r2SCAN run on W₁₅Ge (space group Pm3̄m, #221) finished: unit cell volume (16 atoms) = 252.6 Å³
r²SCAN+rVV10 run on lithium indium sulfide (space group R3̄m, #166) finished: unit cell volume (hexagonal axes, Z = 3) = 222.4 Å³, volume per atom = 18.53 Å³